DFT results

We ran r²SCAN+rVV10 with HSE06 band edges on the 2D heterostructure SnS/MoS$_{2}$ and found that its conduction band offset E$_{c}$(SnS) − E$_{c}$(MoS$_{2}$) is 1.041 eV.

We ran r²SCAN+rVV10 with HSE06 band edges on the 2D heterostructure SnSe$_{2}$/Mo$_{0.5}$W$_{0.5}$Te$_{2}$ (remark: unreliable, as it has next to no gap) and found that its conduction band offset E$_{c}$(SnSe$_{2}$) − E$_{c}$(Mo$_{0.5}$W$_{0.5}$Te$_{2}$) is -1.083 eV.

When PtTeSe on MoSeS is calculated with r²SCAN+rVV10 with HSE06 band edges, the conduction band offset E$_{c}$(PtTeSe) − E$_{c}$(MoSeS) is -0.182 eV.

We ran r²SCAN+rVV10 with HSE06 band edges on the 2D heterostructure HfSeS/MoSe$_{2}$ and found that its conduction band offset E$_{c}$(HfSeS) − E$_{c}$(MoSe$_{2}$) is -0.886 eV.

We ran r²SCAN+rVV10 with HSE06 band edges on the 2D heterostructure Mo$_{0.25}$W$_{0.75}$S$_{2}$/HfSeS and found that its conduction band offset E$_{c}$(Mo$_{0.25}$W$_{0.75}$S$_{2}$) − E$_{c}$(HfSeS) is 0.793 eV.

When the 2D heterostructure GeSe/GaTe is calculated with r²SCAN+rVV10 with HSE06 band edges, the conduction band offset E$_{c}$(GeSe) − E$_{c}$(GaTe) is 0.406 eV.

When the 2D heterostructure PbI$_{2}$/GeBi$_{2}$Te$_{4}$ is calculated with r²SCAN+rVV10 with HSE06 band edges, the conduction band offset E$_{c}$(PbI$_{2}$) − E$_{c}$(GeBi$_{2}$Te$_{4}$) is 0.431 eV.

When MoS2 on ZrS2 is calculated with r²SCAN+rVV10 with HSE06 band edges, the conduction band offset E$_{c}$(MoS$_{2}$) − E$_{c}$(ZrS$_{2}$) is 0.838 eV.

We ran r²SCAN+rVV10 with HSE06 band edges on the 2D heterostructure Mo$_{0.75}$W$_{0.25}$S$_{2}$/MgAl$_{2}$S$_{4}$ and found that its conduction band offset E$_{c}$(Mo$_{0.75}$W$_{0.25}$S$_{2}$) − E$_{c}$(MgAl$_{2}$S$_{4}$) is -1.13 eV.

When the 2D heterostructure MoSe$_{2}$/SnS$_{2}$ is calculated with r²SCAN+rVV10 with HSE06 band edges, the conduction band offset E$_{c}$(MoSe$_{2}$) − E$_{c}$(SnS$_{2}$) is 1.063 eV.

We ran r²SCAN+rVV10 with HSE06 band edges on the 2D heterostructure SnSe/GaS and found that its conduction band offset E$_{c}$(SnSe) − E$_{c}$(GaS) is 0.342 eV.

When BN on HfS3 is calculated with r²SCAN+rVV10 with HSE06 band edges, the conduction band offset E$_{c}$(BN) − E$_{c}$(HfS$_{3}$) is 3.59 eV.

When the 2D heterostructure SnSe$_{2}$/MoSeTe is calculated with r²SCAN+rVV10 with HSE06 band edges (remark: unreliable, as it has next to no gap), the conduction band offset E$_{c}$(SnSe$_{2}$) − E$_{c}$(MoSeTe) is -1.239 eV.

When the 2D heterostructure SnSe$_{2}$/HfS$_{2}$ is calculated with r²SCAN+rVV10 with HSE06 band edges, the conduction band offset E$_{c}$(SnSe$_{2}$) − E$_{c}$(HfS$_{2}$) is -0.197 eV.

When PtTeS on ZrS2 is calculated with r²SCAN+rVV10 with HSE06 band edges, the conduction band offset E$_{c}$(PtTeS) − E$_{c}$(ZrS$_{2}$) is -0.257 eV.

When the 2D heterostructure MgPSe$_{3}$/SnS is calculated with r²SCAN+rVV10 with HSE06 band edges, the conduction band offset E$_{c}$(MgPSe$_{3}$) − E$_{c}$(SnS) is -0.612 eV.